Simulation summary

We ran evGW0 on Bi12AuTa3O28 (space group P1) and found that its calculated VBM–CBM gap is 2.2 eV.
We ran HSE06 hybrid DFT on LuGaO3 (space group P63/mmc) and found that its calculated VBM–CBM gap is 4.2 eV.
We ran HSE06 hybrid DFT on TlSrSeBr (space group R3m) and found that its calculated VBM–CBM gap is 3.1 eV.
We ran rSCAN on Rh5Sn (space group R32) and found that its calculated VBM–CBM gap is 0.0 eV.
We ran r2SCAN+U on LiVSi2O6 clinopyroxene (space group C2/c) and found that its calculated VBM–CBM gap is 1.8 eV.
When Mg2CdO3 (space group P2/m) is calculated with HSE06 hybrid DFT, the calculated VBM–CBM gap is 3.1 eV.
We ran HSE06 hybrid DFT on Lu2PtAl3 (space group R-3m) (in the La2PtAl3 lattice) and found that its calculated VBM–CBM gap is 0.0 eV.
When GeS2 (space group P42/nmc) is calculated with r2SCAN+D3(BJ), the calculated VBM–CBM gap is 1.6 eV. Experiment gives GeS2 (phase not stated) a band gap of 3.4 eV.
When HgZn2S2Se (space group Imm2) is calculated with HSE06 hybrid DFT, the calculated VBM–CBM gap is 1.5 eV.
We ran HSE06 hybrid DFT on AgPdPtO4 (space group Imma) and found that its calculated VBM–CBM gap is 1.7 eV.
When UCm3O7 (space group Cmcm) is calculated with r2SCAN+U, the calculated VBM–CBM gap is 2.5 eV.
When LiCa2Fe2N3 (space group C2/c) is calculated with HSE06 hybrid DFT, the calculated VBM–CBM gap is 1.4 eV.
We ran DFT (PBEsol) on CrMoN2 (space group P-3m1) and found that its calculated VBM–CBM gap is 0.0 eV.
When Ba2CdSb2 (space group Cmc21) is calculated with DFT (PBEsol), the calculated VBM–CBM gap is 0.5 eV.
We ran HSE06 hybrid DFT on Ca3In2O6 (space group I4/mmm) (under an applied pressure of 6 GPa) and found that its calculated VBM–CBM gap is 2.5 eV.
When Zr3W2O10 (space group P21/c) is calculated with HSE06 hybrid DFT, the calculated VBM–CBM gap is 0.3 eV.